DFT results

BiSnK2 (No. 57); r²SCAN+rVV10; conventional cell volume (Z = 4): 582.4 Å³
ScFeAl (Amm2); r2SCAN; conventional cell volume (24 atoms): 389.0 Å³
MoTa2Ti (No. 225); r2SCAN; conventional cell volume: 272.5 Å³; number of atoms in the cell: 16
Ti2GeO6 (No. 5); rigid-ion Morse (force field) (remark: doubtful); conventional cell volume (18 atoms): 332.5 Å³; volume per atom: 18.47 Å³